Computed values

Compound  Theory  Remark  Result
Pd4S(110)/AlSb(110) interface  r2SCAN+rVV10  this method failed a lab check: work of separation  interfacial work of separation 3.05 J/m2
NdHg(110)/La2Hf2O7(110) interface  r2SCAN+rVV10  this method failed a lab check: work of separation  interfacial work of separation 1.19 J/m2
Pm-3m SrTiO3(100) on Pnma SrHfO3(010)  r2SCAN+rVV10  -  interfacial work of separation 3.05 J/m2; shortest interfacial contact distance 1.92 angstrom; interfacial dipole shift 2.21 eV
AlO(OH) bilayer  r2SCAN+rVV10  -  work of adhesion 0.936 J/m2; ks 151 GPa/nm; spacing between the closest atomic planes of the two layers 0.522 angstrom
Ir2P(111)/AgGaSe2(110) interface  r2SCAN+rVV10  this method failed a lab check: work of separation  interfacial work of separation 1.59 J/m2
MoSe2(0001)/Ge4As2Te7(0001) interface  r2SCAN+rVV10  -  interfacial work of separation 0.29 J/m2; shortest interfacial contact distance 3.62 angstrom; interfacial dipole shift 0.05 eV
Ta2AlC(0001)/monoclinic HfZrO4(001) [ferroelectric hafnia (100)] interface  r2SCAN+rVV10  this method failed a lab check: work of separation  interfacial work of separation 2.87 J/m2
P21/m Bi2In4S9(001) on R-3m Bi2Te3(0001)  r2SCAN+rVV10  -  interfacial work of separation 0.25 J/m2; shortest interfacial contact distance 3.52 angstrom; interfacial dipole shift 0.29 eV
R-3m CuGaO2(01-12) on Fm-3m NiO(100)  r2SCAN+rVV10  -  interfacial work of separation 1.83 J/m2; shortest interfacial contact distance 1.96 angstrom; interfacial dipole shift 1.07 eV
P212121 As2O5(101) on R-3c GaF3(0001)  r2SCAN+rVV10  -  interfacial work of separation 0.37 J/m2; shortest interfacial contact distance 1.46 angstrom; interfacial dipole shift -1.86 eV
SiC(110) [F-43m]/tetragonal ZrO2(100) interface  r2SCAN+rVV10  -  interfacial work of separation 2.27 J/m2; shortest interfacial contact distance 1.64 angstrom; interfacial dipole shift 1.86 eV
Bi(01-12)/Zr3GeO8(103) interface  r2SCAN+rVV10  this method failed a lab check: work of separation  interfacial work of separation 0.50 J/m2
Cu2ZnSiS4(010)/Bi2Te2S(0001) interface  r2SCAN+rVV10  -  interfacial work of separation 0.274 J/m2; shortest interfacial contact distance 3.52 angstrom; interfacial dipole shift 0.0583 eV
NaF(100)/hexagonal BN(0001) interface  r2SCAN+rVV10  -  interfacial work of separation 0.289 J/m2; shortest interfacial contact distance 2.99 angstrom; interfacial dipole shift -0.292 eV
InGaZnO4(11-20)/Bi2Te3(0001) interface  r2SCAN+rVV10  -  interfacial work of separation 0.42 J/m2; shortest interfacial contact distance 3.04 angstrom; interfacial dipole shift 0.59 eV
Ir(001) bonded to Al-terminated 211 MAX-type Ti2AlN(0001)  r2SCAN+rVV10  this method failed its lab check  interfacial work of separation 5.75 J/m2; work of adhesion Wad (at most 2γ_metal) 5.75 J/m2; Young's contact angle 52 °
TiAl(101)/SnSe(100) [Pnma] interface  r2SCAN+rVV10  this method failed a lab check: work of separation  interfacial work of separation 1.77 J/m2
MgCl2(0001)/RuAs2(010) interface, coincidence cell 2  r2SCAN+rVV10  -  interfacial work of separation 0.224 J/m2; shortest interfacial contact distance 3.58 angstrom; interfacial dipole shift -0.159 eV
Pnma LaInO3(110) on R-3m Al4C3(0001)  r2SCAN+rVV10  -  interfacial work of separation 1.17 J/m2; shortest interfacial contact distance 1.84 angstrom; interfacial dipole shift -1.14 eV
bilayer TiNI  r2SCAN+rVV10  -  work of adhesion 0.275 J/m2; ks 16.2 GPa/nm; spacing between the closest atomic planes of the two layers 3.253 angstrom
NbPd3(001)/TaS2(0001) interface  r2SCAN+rVV10  -  interfacial work of separation 2.63 J/m2; shortest interfacial contact distance 2.38 angstrom; work function difference (NbPd3 minus TaS2) -1.36 eV
Tl(0001) on CeO2(111) (fluorite structure)  r2SCAN+rVV10  this method failed a lab check: a work of adhesion's change between two substrates  interfacial work of separation 0.73 J/m2; work of adhesion Wad (at most 2γ_metal) 0.73 J/m2; Young's contact angle 57 °
CuSe2(010)/MnIr(110) interface  r2SCAN+rVV10  -  interfacial work of separation 3.00 J/m2; shortest interfacial contact distance 2.44 angstrom; work function difference (CuSe2 minus MnIr) 0.36 eV
KPrO2(0001)/hexagonal MoTe2(0001) interface  r2SCAN+rVV10  -  interfacial work of separation 0.28 J/m2; shortest interfacial contact distance 3.71 angstrom; interfacial dipole shift -2.47 eV
Fm-3m Cu(111) on P63/m Si3N4(0001)  r2SCAN+rVV10  this method failed a lab check: work of separation  interfacial work of separation 2.24 J/m2
As2Se3(010)/Ca2SiO4(100) interface  r2SCAN+rVV10  -  interfacial work of separation 0.413 J/m2; shortest interfacial contact distance 2.62 angstrom; interfacial dipole shift 0.803 eV
AlB2(0001)/MoSi2(110) interface  r2SCAN+rVV10  -  interfacial work of separation 3.13 J/m2; shortest interfacial contact distance 2.14 angstrom; work function difference (AlB2 minus MoSi2) 1.87 eV
R-3m KErS2(10-14) on F-43m InAs(110)  r2SCAN+rVV10  -  interfacial work of separation 0.50 J/m2; shortest interfacial contact distance 2.67 angstrom; interfacial dipole shift -1.01 eV
LiNbO2(0001)/Cu2O(111) interface  r2SCAN+rVV10  -  interfacial work of separation 0.939 J/m2; shortest interfacial contact distance 2.08 angstrom; interfacial dipole shift -2.74 eV
I-42m Cu2ZnGeSe4(101) on I-42d CuInSe2(101)  r2SCAN+rVV10  -  interfacial work of separation 1.31 J/m2; shortest interfacial contact distance 2.41 angstrom; interfacial dipole shift 0.306 eV
Fm-3m Ir(110) on Cmcm YGe3(010)  r2SCAN+rVV10  -  interfacial work of separation 4.87 J/m2; shortest interfacial contact distance 2.53 angstrom; work function difference (Ir minus YGe3) 2.37 eV
Nb5Si3(101)/Ta3N5(001) interface  r2SCAN+rVV10  this method failed a lab check: work of separation  interfacial work of separation 3.26 J/m2